DFT results

r²SCAN predicts that Rb2Se2O7 (No. 15) has a volume of the conventional unit cell of 800.4 Å³, a number of formula units Z of 4 and a volume per atom of 18.19 Å³.